{"formula": "FeMnSm2O6", "sg": "P2_1/c, no. 14", "xc": "r2SCAN+U", "cell volume V (Z = 2) [Å³]": 234.2}
{"formula": "MgNi2Be3", "sg": "P6/mmm", "xc": "r²SCAN", "cell volume V [Å³]": 64.32, "number of formula units Z": 1, "volume per atom [Å³]": 10.72}
{"formula": "Ge7Sn", "sg": "P3m1, no. 156", "xc": "PBE", "cell volume [Å³]": 203.4, "number of formula units Z": 1}
{"formula": "Sn2Hf4N3", "sg": "P-6m2, no. 187", "xc": "r²SCAN", "unit-cell volume [Å³]": 140.3, "number of atoms in the cell": 9}
{"formula": "AuCuBa2As2", "sg": "C2/m, no. 12", "xc": "MACE-MPA-0 (machine-learned potential)", "volume of the conventional unit cell (Z = 4) [Å³]": 647.7}
{"formula": "Mg2CdS2Se", "sg": "Imm2, no. 44", "xc": "PBEsol+U", "volume of the conventional unit cell (12 atoms) [Å³]": 292.0}
{"formula": "bcc Ta", "xc": "CHGNet 0.3.0 (machine-learned potential)", "unit cell volume (2 atoms) [Å³]": 36.72}
{"formula": "CoO8Cl2", "sg": "R-3, no. 148", "xc": "rVV10", "unit-cell volume (hexagonal axes) [Å³]": 428.9, "number of formula units Z": 3}